Calculated properties

2H-WS2 [P63/mmc], interstitial As; r2SCAN+rVV10 with HSE06 band edges; relaxation energy for hole capture in charge state 0: 0.04 eV; free-to-bound emission linewidth at 300 K (hole capture in charge state 0): 0.11 eV